Computed values

compound; symmetry; theory; result
ScPt2; C2/m, #12; r²SCAN; "Sc-3d N(EF) per eV per Sc atom 0.46; Pt-5d N(EF) per eV per Pt atom 0.24"
Sc6MoBi2; P-62m; r²SCAN; "Sc-3d N(EF) per eV per Sc atom 0.48; Mo-4d N(EF) per eV per Mo atom 0.068; Bi-6s N(EF) per eV per Bi atom 0.005; Bi-6p N(EF) per eV per Bi atom 0.046"
Ti4Zn2In5; P2/m; r²SCAN; "Ti-3d N(EF) per eV per Ti atom 0.66; Zn-3d N(EF) per eV per Zn atom 0.013; In-5s N(EF) per eV per In atom 0.009; In-5p N(EF) per eV per In atom 0.11"
Mg8IrCu2; C2/m, #12; r²SCAN; "Ir-5d N(EF) per eV per Ir atom 0.44; Cu-3d N(EF) per eV per Cu atom 0.042"
RbNi2F6; Fd-3m, #227; r2SCAN+U; "Ni-3d N(EF) per eV per Ni atom 0.32; F-2p N(EF) per eV per F atom 0.13"
La8Bi5Sb; I-4; r2SCAN+rVV10; "La-5d N(EF) per eV per La atom 1.19; La-4f N(EF) per eV per La atom 0.092; Bi-6s N(EF) per eV per Bi atom 0.007; Bi-6p N(EF) per eV per Bi atom 0.093; Sb-5s N(EF) per eV per Sb atom 0.007; Sb-5p N(EF) per eV per Sb atom 0.087"
Ba2PtCu; P21/m, #11; r²SCAN; "Ba-5d N(EF) per eV per Ba atom 0.70; Pt-5d N(EF) per eV per Pt atom 0.13; Cu-3d N(EF) per eV per Cu atom 0.057"
SrPt2AlSi; P4/nmm; r²SCAN; "Sr-4d N(EF) per eV per Sr atom 0.51; Pt-5d N(EF) per eV per Pt atom 0.34; Al-3p N(EF) per eV per Al atom 0.64; Si-3p N(EF) per eV per Si atom 0.47"
V3W3Ge2; R32; r²SCAN; "V-3d N(EF) per eV per V atom 0.63; W-5d N(EF) per eV per W atom 0.32; Ge-4s N(EF) per eV per Ge atom 0.006; Ge-4p N(EF) per eV per Ge atom 0.047"
ZrNi4Zn8; I4/mmm, #139; r²SCAN; "Zr-4d N(EF) per eV per Zr atom 1.87; Ni-3d N(EF) per eV per Ni atom 0.62; Zn-3d N(EF) per eV per Zn atom 0.014"
MgAg2Zn2; P4/mbm, #127; r²SCAN; "Ag-4d N(EF) per eV per Ag atom 0.026; Zn-3d N(EF) per eV per Zn atom 0.003"
CaLaNi8C2; P6/mmm, #191; r²SCAN; "Ca-3d N(EF) per eV per Ca atom 0.12; La-5d N(EF) per eV per La atom 0.22; La-4f N(EF) per eV per La atom 0.041; Ni-3d N(EF) per eV per Ni atom 0.72; C-2p N(EF) per eV per C atom 0.46"
Al12Si; Im-3, #204; r²SCAN; "Al-3p N(EF) per eV per Al atom 0.28; Si-3p N(EF) per eV per Si atom 0.18"
LaAg6Al2; P4/mmm, #123; r²SCAN; "La-5d N(EF) per eV per La atom 0.93; La-4f N(EF) per eV per La atom 0.078; Ag-4d N(EF) per eV per Ag atom 0.048; Al-3p N(EF) per eV per Al atom 0.55"
SrAu4Zn2Al; R-3m, #166; r²SCAN; "Sr-4d N(EF) per eV per Sr atom 0.61; Au-5d N(EF) per eV per Au atom 0.079; Zn-3d N(EF) per eV per Zn atom 0.007; Al-3p N(EF) per eV per Al atom 0.52"
NaTeI4; I-4m2; r2SCAN+rVV10; "Te-5s N(EF) per eV per Te atom 0.019; Te-5p N(EF) per eV per Te atom 0.42; I-5p N(EF) per eV per I atom 0.12"
SrPtSb2; Cmcm, #63; r2SCAN+rVV10; "Sr-4d N(EF) per eV per Sr atom 0.16; Pt-5d N(EF) per eV per Pt atom 0.23; Sb-5s N(EF) per eV per Sb atom 0.043; Sb-5p N(EF) per eV per Sb atom 0.31"
LaRh6GeSi3; P-6m2, #187; r²SCAN; "La-5d N(EF) per eV per La atom 0.35; La-4f N(EF) per eV per La atom 0.042; Rh-4d N(EF) per eV per Rh atom 0.36; Ge-4s N(EF) per eV per Ge atom 0.054; Ge-4p N(EF) per eV per Ge atom 0.13; Si-3p N(EF) per eV per Si atom 0.15"
Ca2NiPt4Si3; P-4m2, #115; r²SCAN; "Ca-3d N(EF) per eV per Ca atom 0.35; Ni-3d N(EF) per eV per Ni atom 1.64; Pt-5d N(EF) per eV per Pt atom 0.48; Si-3p N(EF) per eV per Si atom 0.54"
Zr3Co5B2; P4/mbm, #127; r²SCAN; "Zr-4d N(EF) per eV per Zr atom 0.50; Co-3d N(EF) per eV per Co atom 0.39; B-2p N(EF) per eV per B atom 0.22"
La2Cu5Al5; Pmmm, #47; r²SCAN; "La-5d N(EF) per eV per La atom 0.57; La-4f N(EF) per eV per La atom 0.071; Cu-3d N(EF) per eV per Cu atom 0.073; Al-3p N(EF) per eV per Al atom 0.30"
Pt12In3Bi; P4/mmm; r²SCAN; "Pt-5d N(EF) per eV per Pt atom 0.63; In-5s N(EF) per eV per In atom 0.11; In-5p N(EF) per eV per In atom 0.054; Bi-6s N(EF) per eV per Bi atom 0.004; Bi-6p N(EF) per eV per Bi atom 0.061"
Hf2NbSn; P4/mmm, #123; r²SCAN; "Hf-5d N(EF) per eV per Hf atom 0.58; Nb-4d N(EF) per eV per Nb atom 0.80; Sn-5s N(EF) per eV per Sn atom 0.016; Sn-5p N(EF) per eV per Sn atom 0.26"
Sc3Pd2Al7; R-3m, #166; r²SCAN; "Sc-3d N(EF) per eV per Sc atom 0.99; Pd-4d N(EF) per eV per Pd atom 0.14; Al-3p N(EF) per eV per Al atom 0.25"